{"compound": "lanthanum protactinium carbide (LaPaC2)", "space_group": "R-3m", "system": "(10-14) face", "method": "r2SCAN", "remark": "on (10−14), next to C, La and Pa", "dissociative adsorption barrier of gas-phase N2 (r2SCAN) [eV]": 0.32, "r2SCAN energy of N2 fragments coadsorbed on neighboring sites [eV]": -2.39}